BaSr$_{2}$Fe$_{2}$O$_{6}$ (space group No. 139) by r2SCAN+U → vibrational contribution to the free energy at 50 K 51 meV per atom, vibrational contribution to the free energy at 100 K 49 meV per atom, vibrational contribution to the free energy at 200 K 37 meV per atom, vibrational contribution to the free energy at 298 K 16 meV per atom, vibrational contribution to the free energy at 600 K -87 meV per atom, vibrational contribution to the free energy at 1000 K -282 meV per atom
Ba$_{6}$Fe$_{8}$S$_{15}$ (space group No. 87) by DFT-r2SCAN → vibrational contribution to the free energy at 50 K 33 meV per atom, vibrational contribution to the free energy at 100 K 29 meV per atom, vibrational contribution to the free energy at 200 K 9 meV per atom, vibrational contribution to the free energy at 298 K -21 meV per atom, vibrational contribution to the free energy at 600 K -156 meV per atom, vibrational contribution to the free energy at 1000 K -394 meV per atom
scheelite-type DyVO$_{4}$ by DFT-r2SCAN → vibrational contribution to the free energy at 50 K 72 meV per atom, vibrational contribution to the free energy at 100 K 70 meV per atom, vibrational contribution to the free energy at 200 K 61 meV per atom, vibrational contribution to the free energy at 298 K 45 meV per atom, vibrational contribution to the free energy at 600 K -39 meV per atom, vibrational contribution to the free energy at 1000 K -205 meV per atom
TiGeMoO$_{6}$ (space group No. 163) by r2SCAN+U → vibrational contribution to the free energy at 50 K 73 meV per atom, vibrational contribution to the free energy at 100 K 72 meV per atom, vibrational contribution to the free energy at 200 K 66 meV per atom, vibrational contribution to the free energy at 298 K 53 meV per atom, vibrational contribution to the free energy at 600 K -21 meV per atom, vibrational contribution to the free energy at 1000 K -175 meV per atom
Y$_{3}$Mg$_{2}$TiS$_{8}$ (space group No. 166) by DFT-r2SCAN → vibrational contribution to the free energy at 50 K 39 meV per atom, vibrational contribution to the free energy at 100 K 37 meV per atom, vibrational contribution to the free energy at 200 K 22 meV per atom, vibrational contribution to the free energy at 298 K -2 meV per atom, vibrational contribution to the free energy at 600 K -119 meV per atom, vibrational contribution to the free energy at 1000 K -333 meV per atom
CuIn2PS2 (space group I-4m2) by DFT-r2SCAN → vibrational contribution to the free energy at 50 K 35 meV per atom, vibrational contribution to the free energy at 100 K 31 meV per atom, vibrational contribution to the free energy at 200 K 11 meV per atom, vibrational contribution to the free energy at 298 K -18 meV per atom, vibrational contribution to the free energy at 600 K -151 meV per atom, vibrational contribution to the free energy at 1000 K -385 meV per atom
RbNd2CuS4 (space group Cmcm) by DFT-r2SCAN → vibrational contribution to the free energy at 50 K 30 meV per atom, vibrational contribution to the free energy at 100 K 25 meV per atom, vibrational contribution to the free energy at 200 K 4 meV per atom, vibrational contribution to the free energy at 298 K -28 meV per atom, vibrational contribution to the free energy at 600 K -168 meV per atom, vibrational contribution to the free energy at 1000 K -413 meV per atom
RbBeF$_{3}$ (space group No. 19) by DFT-r2SCAN → vibrational contribution to the free energy at 50 K 61 meV per atom, vibrational contribution to the free energy at 100 K 57 meV per atom, vibrational contribution to the free energy at 200 K 41 meV per atom, vibrational contribution to the free energy at 298 K 16 meV per atom, vibrational contribution to the free energy at 600 K -96 meV per atom, vibrational contribution to the free energy at 1000 K -299 meV per atom
BiIn$_{2}$Se$_{4}$I (space group No. 62) by r2SCAN+rVV10 → vibrational contribution to the free energy at 50 K 20 meV per atom, vibrational contribution to the free energy at 100 K 12 meV per atom, vibrational contribution to the free energy at 200 K -17 meV per atom, vibrational contribution to the free energy at 298 K -57 meV per atom, vibrational contribution to the free energy at 600 K -225 meV per atom, vibrational contribution to the free energy at 1000 K -509 meV per atom
Na3RhH6 (space group Pnma) by DFT-r2SCAN → vibrational contribution to the free energy at 50 K 129 meV per atom, vibrational contribution to the free energy at 100 K 127 meV per atom, vibrational contribution to the free energy at 200 K 118 meV per atom, vibrational contribution to the free energy at 298 K 104 meV per atom, vibrational contribution to the free energy at 600 K 32 meV per atom, vibrational contribution to the free energy at 1000 K -108 meV per atom
BaMg2(AsO4)2 (space group R-3) by DFT-r2SCAN → vibrational contribution to the free energy at 50 K 74 meV per atom, vibrational contribution to the free energy at 100 K 72 meV per atom, vibrational contribution to the free energy at 200 K 63 meV per atom, vibrational contribution to the free energy at 298 K 47 meV per atom, vibrational contribution to the free energy at 600 K -37 meV per atom, vibrational contribution to the free energy at 1000 K -202 meV per atom
BaMn(CO$_{3}$)F$_{2}$ (space group No. 176) by r2SCAN+U → vibrational contribution to the free energy at 50 K 76 meV per atom, vibrational contribution to the free energy at 100 K 73 meV per atom, vibrational contribution to the free energy at 200 K 60 meV per atom, vibrational contribution to the free energy at 298 K 39 meV per atom, vibrational contribution to the free energy at 600 K -61 meV per atom, vibrational contribution to the free energy at 1000 K -247 meV per atom
AuGaSe2 (space group I-42m) by r2SCAN+rVV10 → vibrational contribution to the free energy at 50 K 24 meV per atom, vibrational contribution to the free energy at 100 K 17 meV per atom, vibrational contribution to the free energy at 200 K -9 meV per atom, vibrational contribution to the free energy at 298 K -46 meV per atom, vibrational contribution to the free energy at 600 K -204 meV per atom, vibrational contribution to the free energy at 1000 K -474 meV per atom
corkite (PbFe$_{3}$(PO$_{4}$)(SO$_{4}$)(OH)$_{6}$) by r2SCAN+U → vibrational contribution to the free energy at 50 K 134 meV per atom, vibrational contribution to the free energy at 100 K 132 meV per atom, vibrational contribution to the free energy at 200 K 125 meV per atom, vibrational contribution to the free energy at 298 K 112 meV per atom, vibrational contribution to the free energy at 600 K 43 meV per atom, vibrational contribution to the free energy at 1000 K -95 meV per atom
LiSi2N3 (space group Cmc21) by DFT-r2SCAN → vibrational contribution to the free energy at 50 K 107 meV per atom, vibrational contribution to the free energy at 100 K 106 meV per atom, vibrational contribution to the free energy at 200 K 103 meV per atom, vibrational contribution to the free energy at 298 K 96 meV per atom, vibrational contribution to the free energy at 600 K 45 meV per atom, vibrational contribution to the free energy at 1000 K -72 meV per atom
ordered InSb$_{0.5}$As$_{0.5}$ (space group No. 122) by r2SCAN+rVV10 → vibrational contribution to the free energy at 50 K 23 meV per atom, vibrational contribution to the free energy at 100 K 17 meV per atom, vibrational contribution to the free energy at 200 K -9 meV per atom, vibrational contribution to the free energy at 298 K -47 meV per atom, vibrational contribution to the free energy at 600 K -205 meV per atom, vibrational contribution to the free energy at 1000 K -475 meV per atom